{"compound": "Sb2S3", "space_group": "R-3m", "method": "HSE06 with spin–orbit coupling", "undoped conductivity over relaxation time (a, 600 K) [×10¹⁸ per Ω m s]": 0.0066, "undoped conductivity over relaxation time (a, 900 K) [×10¹⁸ per Ω m s]": 0.14, "undoped conductivity over relaxation time (c, 600 K) [×10¹⁸ per Ω m s]": 0.0021, "undoped conductivity over relaxation time (c, 900 K) [×10¹⁸ per Ω m s]": 0.040}
{"compound": "Ga2Ir", "space_group": "Cmcm", "method": "r2SCAN with spin–orbit coupling", "remark": "The undoped crystal's own electrons and holes change the coefficient by 10 μV/K or more up to 10²¹ per cm³ at 300 K, up to 10²¹ at 600 K and up to 10²¹ at 900 K, and the second set's often at heavier doping and lower temperature too. Those values hang on the overlap, and on giving electrons and holes the same relaxation time. HSE06 gives these bands no gap", "undoped conductivity over relaxation time (c, 300 K) [×10¹⁸ per Ω m s]": 130, "undoped conductivity over relaxation time (c, 600 K) [×10¹⁸ per Ω m s]": 130, "undoped conductivity over relaxation time (c, 900 K) [×10¹⁸ per Ω m s]": 130}
{"compound": "orthorhombic Bi2Se3", "space_group": "Pnma", "method": "r2SCAN with spin–orbit coupling", "remark": "The undoped crystal's own electrons and holes change the coefficient by 10 μV/K or more up to 10¹⁸ per cm³ at 600 K and up to 10¹⁹ at 900 K, and the second set's often at heavier doping and lower temperature too. Those values, of which some even have their sign reversed, hang on the gap, and on giving electrons and holes the same relaxation time. r2SCAN usually makes a gap too narrow. HSE06 gives these bands a gap of 0.99 eV", "undoped conductivity over relaxation time (600 K) [×10¹⁸ per Ω m s]": 0.0049, "undoped conductivity over relaxation time (900 K) [×10¹⁸ per Ω m s]": 0.098}
{"compound": "ZrBa5N4F2", "space_group": "Amm2", "method": "r2SCAN with spin–orbit coupling", "remark": "The undoped crystal's own electrons and holes change the coefficient by 10 μV/K or more up to 10¹⁸ per cm³ at 900 K, and the second set's often at heavier doping and lower temperature too. Those values hang on the gap, and on giving electrons and holes the same relaxation time. r2SCAN usually makes a gap too narrow. HSE06 gives these bands a gap of 1.81 eV", "undoped conductivity over relaxation time (a, 900 K) [×10¹⁸ per Ω m s]": 0.0024, "undoped conductivity over relaxation time (b, 900 K) [×10¹⁸ per Ω m s]": 0.0040, "undoped conductivity over relaxation time (c, 900 K) [×10¹⁸ per Ω m s]": 0.0020}
{"compound": "Ca3IrC3N3", "space_group": "P6_3/m", "method": "r2SCAN with spin–orbit coupling", "remark": "The undoped crystal's own electrons and holes change the coefficient by 10 μV/K or more up to 10¹⁸ per cm³ at 600 K and up to 10¹⁹ at 900 K, and the second set's often at heavier doping and lower temperature too. Those values, of which some even have their sign reversed, hang on the gap, and on giving electrons and holes the same relaxation time. r2SCAN usually makes a gap too narrow. HSE06 gives these bands a gap of 1.43 eV", "undoped conductivity over relaxation time (600 K) [×10¹⁸ per Ω m s]": 0.0015, "undoped conductivity over relaxation time (900 K) [×10¹⁸ per Ω m s]": 0.052}
{"compound": "orthorhombic NiTa2Se5", "method": "r2SCAN with spin–orbit coupling", "remark": "The undoped crystal's own electrons and holes change the coefficient by 10 μV/K or more up to 10²⁰ per cm³ at 300 K, up to 10²¹ at 600 K and up to 10²¹ at 900 K, and the second set's often at heavier doping and lower temperature too. Those values, of which some even have their sign reversed, hang on the overlap, and on giving electrons and holes the same relaxation time. r2SCAN can close a real gap", "undoped conductivity over relaxation time (c, 300 K) [×10¹⁸ per Ω m s]": 5.5, "undoped conductivity over relaxation time (c, 600 K) [×10¹⁸ per Ω m s]": 7.0, "undoped conductivity over relaxation time (c, 900 K) [×10¹⁸ per Ω m s]": 8.2}
{"compound": "PdZnBi2O6", "space_group": "R3", "method": "r2SCAN with spin–orbit coupling", "remark": "The undoped crystal's own electrons and holes change the coefficient by 10 μV/K or more up to 10¹⁸ per cm³ at 600 K and up to 10¹⁹ at 900 K, and the second set's often at heavier doping and lower temperature too. Those values, of which some even have their sign reversed, hang on the gap, and on giving electrons and holes the same relaxation time. r2SCAN usually makes a gap too narrow. HSE06 gives these bands a gap of 1.74 eV", "undoped conductivity over relaxation time (600 K) [×10¹⁸ per Ω m s]": 0.0028, "undoped conductivity over relaxation time (900 K) [×10¹⁸ per Ω m s]": 0.091}
{"compound": "C12H8FeN10", "space_group": "C2/m", "method": "r2SCAN with spin–orbit coupling", "undoped conductivity over relaxation time (900 K) [×10¹⁸ per Ω m s]": 0.00064}
{"compound": "beta-Cu4BaS3", "method": "r2SCAN with spin–orbit coupling", "remark": "The undoped crystal's own electrons and holes change the coefficient by 10 μV/K or more up to 10¹⁸ per cm³ at 300 K, up to 10¹⁹ at 600 K and up to 10²⁰ at 900 K, and the second set's often at heavier doping and lower temperature too. Those values, of which some even have their sign reversed, hang on the gap, and on giving electrons and holes the same relaxation time. r2SCAN usually makes a gap too narrow. HSE06 gives these bands a gap of 0.88 eV", "undoped conductivity over relaxation time (300 K) [×10¹⁸ per Ω m s]": 0.033, "undoped conductivity over relaxation time (600 K) [×10¹⁸ per Ω m s]": 0.54, "undoped conductivity over relaxation time (900 K) [×10¹⁸ per Ω m s]": 1.7}
{"compound": "CdAg2O4", "space_group": "I4_1/amd", "method": "r2SCAN with spin–orbit coupling", "remark": "The undoped crystal's own electrons and holes change the coefficient by 10 μV/K or more up to 10¹⁸ per cm³ at 600 K and up to 10²⁰ at 900 K, and the second set's often at heavier doping and lower temperature too. Those values, of which some even have their sign reversed, hang on the gap, and on giving electrons and holes the same relaxation time. r2SCAN usually makes a gap too narrow. HSE06 gives these bands a gap of 1.99 eV", "undoped conductivity over relaxation time (600 K) [×10¹⁸ per Ω m s]": 0.0087, "undoped conductivity over relaxation time (900 K) [×10¹⁸ per Ω m s]": 0.21}
{"compound": "PdN2O6", "space_group": "P2_1/c", "method": "r2SCAN with spin–orbit coupling", "undoped conductivity over relaxation time (900 K) [×10¹⁸ per Ω m s]": 0.00017}
{"compound": "Ga2ZnTe3S", "space_group": "P1", "method": "r2SCAN with spin–orbit coupling", "undoped conductivity over relaxation time (900 K) [×10¹⁸ per Ω m s]": 0.0017}
{"compound": "Ta2La3N5Se2", "space_group": "I4/mmm", "method": "HSE06 with spin–orbit coupling", "undoped conductivity over relaxation time (600 K) [×10¹⁸ per Ω m s]": 0.0054, "undoped conductivity over relaxation time (900 K) [×10¹⁸ per Ω m s]": 0.092}
{"compound": "PtLa2O4", "space_group": "Cmce", "method": "HSE06 with spin–orbit coupling", "undoped conductivity over relaxation time (a, 900 K) [×10¹⁸ per Ω m s]": 1.9e-06, "undoped conductivity over relaxation time (b, 900 K) [×10¹⁸ per Ω m s]": 0.00040, "undoped conductivity over relaxation time (c, 900 K) [×10¹⁸ per Ω m s]": 0.00040}
{"compound": "La3Si3Cl2", "space_group": "C2/m", "method": "r2SCAN with spin–orbit coupling", "remark": "The undoped crystal's own electrons and holes change the coefficient by 10 μV/K or more up to 10²¹ per cm³ at 300 K, up to 10²¹ at 600 K and up to 10²¹ at 900 K, and the second set's often at heavier doping and lower temperature too. Those values, of which some even have their sign reversed, hang on the overlap, and on giving electrons and holes the same relaxation time. r2SCAN can close a real gap. HSE06 gives these bands no gap", "undoped conductivity over relaxation time (third, 300 K) [×10¹⁸ per Ω m s]": 7.7, "undoped conductivity over relaxation time (third, 600 K) [×10¹⁸ per Ω m s]": 6.9, "undoped conductivity over relaxation time (third, 900 K) [×10¹⁸ per Ω m s]": 6.4}
{"compound": "Sn3TeSeS", "space_group": "P2_1/m", "method": "HSE06 with spin–orbit coupling", "undoped conductivity over relaxation time (third, 300 K) [×10¹⁸ per Ω m s]": 4.1e-05, "undoped conductivity over relaxation time (third, 600 K) [×10¹⁸ per Ω m s]": 0.024, "undoped conductivity over relaxation time (third, 900 K) [×10¹⁸ per Ω m s]": 0.27}